FeAl (space group Pm-3m) by DFT-LDA (remark: other calculations of this phase find no net moment) → net magnetic moment 0.60 μB per formula unit
HfBeBi (space group Cmcm) by r2SCAN+rVV10 → total spin moment 0.00 μB per formula unit
BaRe2C2 (space group I4/mmm) by r2SCAN meta-GGA → magnetic moment 0.00 μB/formula unit
LiPbSbTe3 (space group Cm) by r2SCAN meta-GGA → magnetic moment 0.00 μB/formula unit